First-principles data

With r²SCAN, we obtain for SrAg2As2 (space group P4/nmm, No. 129) a mean interband ε2 from 800 to 2500 nm of 16. With r²SCAN, we obtain for ScTaPt2 (space group Amm2) a mean interband ε2 from 800 to 2500 nm of 36. Calculations on Ba2Pd3InSb4 (space group P-4m2, No. 115) with r²SCAN+rVV10 yield a mean interband ε2 from 800 to 2500 nm of 26. With r²SCAN, we obtain for Sc2WC2 (space group C2/c) a mean interband ε2 from 800 to 2500 nm of 26. With r²SCAN, we obtain for Sc2ReB6 (space group Pbam, No. 55) a mean interband ε2 from 800 to 2500 nm of 23. Calculations on YPd4 (space group Imma, No. 74) with r²SCAN yield a mean interband ε2 from 800 to 2500 nm of 29. With r²SCAN, we obtain for BaZn2GaSn (space group I4mm) a mean interband ε2 from 800 to 2500 nm of 21. Calculations on SrLaGa4 (space group Immm, No. 71) with r²SCAN yield a mean interband ε2 from 800 to 2500 nm of 30. With r²SCAN+rVV10, we obtain for Sr2Pd2As (space group C2/m, No. 12) a mean interband ε2 from 800 to 2500 nm of 22. Calculations on HfAu6Zn (space group C2/m) with r²SCAN yield a mean interband ε2 from 800 to 2500 nm of 42. With r²SCAN, we obtain for Pd8CuSi2 (space group C2/m) a mean interband ε2 from 800 to 2500 nm of 37. Calculations on BaPtSn2 (space group R-3m, No. 166) with r²SCAN yield a mean interband ε2 from 800 to 2500 nm of 16.